## FeCoNb2O8 [Cm]
PBE+U results
remark: another spin order may be lower
total magnetic moment per formula unit: 1.00 μB

## GdNi4In [F-43m]
HISS results
total magnetic moment per formula unit: 9.03 μB

## GeSi [Pmma]
r2SCAN+rVV10 results
total magnetic moment per formula unit: 0.00 μB

## monoclinic SrCaTi2F10 [C2]
r2SCAN+rVV10 results
remark: another spin order may be lower
total magnetic moment per formula unit: 2.00 μB